{"compound": "ZrSHCl", "space_group": "R3m", "method": "rev-vdW-DF2", "volume of the conventional unit cell (hexagonal axes) [Å³]": 200.2, "number of atoms in the cell": 12}
{"compound": "body-centered tetragonal In", "method": "r2SCAN+D3(BJ)", "unit cell volume [Å³]": 51.47, "number of atoms in the cell": 2, "volume per atom [Å³]": 25.74}